| Crystal | Space group | Theory | Result |
|---|---|---|---|
| As3 Li1 O8 | C2/c | r²SCAN+rVV10 | volume of the unit cell 431.0 Å³; number of atoms in the cell 48; volume per atom 8.980 Å³ |
| cubic BaSnO3 | - | DFT (PBEsol) | unit cell volume (Z = 1) 70.18 Å³ |
| Ir1 V1 | Pm-3m | r2SCAN meta-GGA | conventional cell volume (2 atoms) 28.16 Å³; volume per atom 14.08 Å³ |
| Al1 F6 Li1 Na2 | P21/c | r²SCAN+rVV10 | cell volume (Z = 2) 203.6 Å³ |
| V3NbC4 | Cmmm | PET-OMat-S (machine-learned potential) | cell volume V 154.5 Å³; number of formula units Z 2 |
| Cl2 O2 U1 | Pnma | r2SCAN meta-GGA | volume of the conventional unit cell (Z = 4) 431.2 Å³ |
| In1 Nb1 O4 | P2/c | CHGNet 0.3.0 (machine-learned potential) | unit cell volume 151.8 Å³; number of atoms in the cell 12 |
| I1 Mg1 N3 Zr2 | P4/mmm | BLYP | unit-cell volume (7 atoms) 116.4 Å³; volume per atom 16.63 Å³ |
| PtCu2 | Cmcm | DFT (PBEsol) | conventional cell volume 152.0 Å³; number of atoms in the cell 12 |
| Fe2 Mg2 O9 Re2 | P-3c1 | r2SCAN meta-GGA | volume of the unit cell 311.4 Å³; number of formula units Z 2; volume per atom 10.38 Å³ |
| Cl1 Mg1 Sb1 Sr1 | R-3m | r²SCAN+rVV10 | unit cell volume (hexagonal axes) 702.5 Å³; number of atoms in the cell 24; volume per atom 29.27 Å³ |
| Br1 Cd1 Cl1 F1 K1 | Pm | r2SCAN meta-GGA | cell volume 272.0 Å³; number of formula units Z 2 |